Formula  Space group  Method  Result
Sb₂F₁₃  P1̄, No. 2  r2SCAN+rVV10  ρλ along the worst axis 415 ×10⁻¹⁶ Ω m²; transport spin polarization Pt -100 %
La₂Au₃Ga₄Sn  P4̄m2, No. 115  r²SCAN  ρλ along the worst axis 37.6 ×10⁻¹⁶ Ω m²
ScCo₂BC  Cmcm, No. 63  r²SCAN  ρλ along the worst axis 18.4 ×10⁻¹⁶ Ω m²
Ag7Ga3  C2/m  r²SCAN  ρλ along the worst axis 13.4 ×10⁻¹⁶ Ω m²
Al8Si  I4/mmm  r²SCAN  ρλ along the worst axis 6.31 ×10⁻¹⁶ Ω m²
Ti₆C₃ON₂  C2/m, No. 12  r²SCAN  ρλ along the worst axis 15.8 ×10⁻¹⁶ Ω m²
Y₄GeSe₂S  P2/m, No. 10  r²SCAN  ρλ along the worst axis 25.0 ×10⁻¹⁶ Ω m²
CaNiZn  Pnma, No. 62  r²SCAN  ρλ along the worst axis 19.1 ×10⁻¹⁶ Ω m²
Ba₅Ni₂  C2/c, No. 15  r²SCAN  ρλ along the worst axis 68.8 ×10⁻¹⁶ Ω m²
Ca₂CuZn₃  Fmmm, No. 69  r²SCAN  ρλ along the worst axis 13.6 ×10⁻¹⁶ Ω m²
VRh₄Zn₂Sn  P4/mmm, No. 123  r²SCAN  ρλ along the worst axis 55.8 ×10⁻¹⁶ Ω m²
RhPt₂Cu₅  I4/mmm, No. 139  r²SCAN  ρλ along the worst axis 8.17 ×10⁻¹⁶ Ω m²
Mg₇Al₁₃  P3̄m1, No. 164  r²SCAN  ρλ along the worst axis 17.5 ×10⁻¹⁶ Ω m²
Sc₃MgN  P2₁/m, No. 11  r²SCAN  ρλ along the worst axis 130 ×10⁻¹⁶ Ω m²
TaIr₅Al₄  P4/mmm, No. 123  r²SCAN  ρλ along the worst axis 20.8 ×10⁻¹⁶ Ω m²
SrPd₂Pt₃  P6/mmm, No. 191  r²SCAN  ρλ along the worst axis 14.9 ×10⁻¹⁶ Ω m²
Ca₂LaAl₉  R3̄m, No. 166  r²SCAN  ρλ along the worst axis 20.7 ×10⁻¹⁶ Ω m²
Sr2PdAgN  P4/mmm  r²SCAN  ρλ along the worst axis 41.2 ×10⁻¹⁶ Ω m²
Ca₈Au₃As₂  Cmmm, No. 65  r²SCAN  ρλ along the worst axis 76.5 ×10⁻¹⁶ Ω m²
Pd₉Pt₂Zn  P4/mmm, No. 123  r²SCAN  ρλ along the worst axis 11.8 ×10⁻¹⁶ Ω m²; transport spin polarization Pt 15 %
Sc₄IrCu₂Ga  R3̄m, No. 166  r²SCAN  ρλ along the worst axis 15.8 ×10⁻¹⁶ Ω m²
Ba₂ZnAl₅  Cmcm, No. 63  r²SCAN  ρλ along the worst axis 40.6 ×10⁻¹⁶ Ω m²; transport spin polarization Pt -10 %
Ba₃Cu₁₇AgP₆  C2/m, No. 12  r²SCAN  ρλ along the worst axis 32.1 ×10⁻¹⁶ Ω m²
Pd₂Pt₅B₂  P1̄, No. 2  r²SCAN  ρλ along the worst axis 11.6 ×10⁻¹⁶ Ω m²
NbV₆Mo  Amm2, No. 38  r²SCAN  ρλ along the worst axis 14.9 ×10⁻¹⁶ Ω m²
NiPt₂Zn  Pmmm, No. 47  r²SCAN  ρλ along the worst axis 18.1 ×10⁻¹⁶ Ω m²
La₂YMgN  P4/mmm, No. 123  r2SCAN+rVV10  ρλ along the worst axis 20.4 ×10⁻¹⁶ Ω m²
Ba₂Pd₈P  Amm2, No. 38  r²SCAN  ρλ along the worst axis 64.4 ×10⁻¹⁶ Ω m²
Y₃Cu₄Sn₄  Immm, No. 71  r²SCAN  ρλ along the worst axis 50.3 ×10⁻¹⁶ Ω m²
La₃Pd₇Au₂  R3̄m, No. 166  r²SCAN  ρλ along the worst axis 35.8 ×10⁻¹⁶ Ω m²
Mn₃Rh₄Sn  I4/mmm, No. 139  r²SCAN  ρλ along the worst axis 16.1 ×10⁻¹⁶ Ω m²; transport spin polarization Pt 20 %
LaCoAl₁₁  C2/m, No. 12  r²SCAN  ρλ along the worst axis 18.2 ×10⁻¹⁶ Ω m²